According to DFT-r2SCAN, La₂Ga₂AlAs₅ in I-4m2 has a wavenumber of the lowest-lying optical phonon at the Brillouin zone centre (negative if imaginary) of -36.04 cm-1.

At the r2SCAN+U level, SrCo2V2O8 in I41cd shows a r.m.s. amplitude of thermal vibration of O along the c-axis at T = 298 K of 0.096 Å and a u_rms of O perpendicular to c at 298 K of 0.094 Å.